DFT results

## TaNb2WC2 (P3m1), P3m1 ordered phase, 10% dissimilar pairs
DFT (PBE) results
density ρ: 11.62 g/cc
mean NN distance: 2.172 angstrom
lattice constant a: 3.115 angstrom
lattice parameter c: 19.54 angstrom

## NpRu2Ge2 (I4/mmm)
DFT (r2SCAN) results
density ρ: 10.84 g/cc
formation energy with respect to competing phases: -62 meV atom⁻¹
E_coh per atom: 5.55 eV per atom
DOS at E_F: 0.44 per eV per atom

## PuOI (P4/nmm)
r2SCAN+rVV10 results
density ρ: 8.65 g/cc
formation energy with respect to competing phases: -162 meV atom⁻¹
E_coh per atom: 5.38 eV per atom
experimental value: density 8.46 g/cm³ (tetragonal, PbFCl type)

## Mn5FeC3 (Pmn2_1)
DFT (r2SCAN) results
density ρ: 6.53 g/cc
formation energy with respect to competing phases: 26 meV atom⁻¹
E_coh per atom: 4.89 eV per atom
DOS at E_F: 0.38 per eV per atom

## Na2MnOsO6 (P2_1/c)
DFT (r2SCAN) results
density ρ: 6.29 g/cc
E_coh per atom: 4.70 eV per atom
DOS at E_F: 0.34 per eV per atom

## YAlAc2O6 (Fm-3m)
DFT (r2SCAN) results
density ρ: 8.19 g/cc
formation energy with respect to competing phases: 102 meV atom⁻¹
E_coh per atom: 6.75 eV per atom

## ordered Ac2Te2.5S0.5 (P2_1/m)
r2SCAN+rVV10 results
density ρ: 7.35 g/cc
formation energy with respect to competing phases: 33 meV atom⁻¹
E_coh per atom: 5.10 eV per atom

## Nd2CoAlO6 (P2_1/m)
r2SCAN+U results
density ρ: 7.33 g/cc
formation energy with respect to competing phases: -5 meV atom⁻¹

## Na2AgCoF6 (P2_1/c)
DFT (r2SCAN) results
density ρ: 4.37 g/cc
E_coh per atom: 3.84 eV per atom

## K2PtHg (Fm-3m)
DFT-LDA results
density ρ: 7.63 g/cc
DOS at E_F: 0.05 per eV per atom

## YRe2 (Fd-3m)
DFT (r2SCAN) results
density ρ: 13.72 g/cc
formation energy with respect to competing phases: 26 meV atom⁻¹
E_coh per atom: 6.60 eV per atom
DOS at E_F: 0.72 per eV per atom

## LiSr3NbN4 (Pnna)
DFT (r2SCAN) results
density ρ: 4.61 g/cc
formation energy with respect to competing phases: 24 meV atom⁻¹
E_coh per atom: 4.71 eV per atom

## TlPbLaF6 (P-6)
DFT (r2SCAN) results
density ρ: 7.53 g/cc
E_coh per atom: 4.83 eV per atom

## RaBaPt (R3m)
DFT (r2SCAN) results
density ρ: 6.49 g/cc
formation energy with respect to competing phases: -1 meV atom⁻¹
E_coh per atom: 3.74 eV per atom
DOS at E_F: 0.43 per eV per atom

## Rb2MgBr4 (I4/mmm)
r2SCAN+rVV10 results
density ρ: 3.66 g/cc
formation energy with respect to competing phases: 4 meV atom⁻¹
E_coh per atom: 3.23 eV per atom

## SnMoO4 (P2_13)
r2SCAN+rVV10 results
density ρ: 4.95 g/cc
formation energy with respect to competing phases: 134 meV atom⁻¹
E_coh per atom: 5.37 eV per atom